First-principles data

In2Ta2NbSe6 in R32
functional: r2SCAN
shear modulus of elasticity: 23.5 GPa
elastic modulus (E): 54.9 GPa
negative ratio of transverse to axial strain: 0.17
ρ: 7.08 g/cm³
K: 16.5 GPa
universal anisotropy factor AU: 4.5

CsScHf3Zr8N16 in P-3m1
functional: r2SCAN
shear modulus of elasticity: 24 GPa
elastic modulus (E): 62 GPa

NiMgLa₂O₆ in R3̄, #148
functional: r2SCAN+U
shear modulus of elasticity: 76.4 GPa
elastic modulus (E): 199 GPa
negative ratio of transverse to axial strain: 0.30
ρ: 6.65 g/cm³
K: 168 GPa
universal anisotropy factor AU: 0.56

K₂NiN₄O₁₂ in Cc, #9
functional: r2SCAN+U
shear modulus of elasticity: 8.3 GPa
elastic modulus (E): 22.0 GPa
negative ratio of transverse to axial strain: 0.33
ρ: 2.42 g/cm³
K: 20.6 GPa
universal anisotropy factor AU: 0.55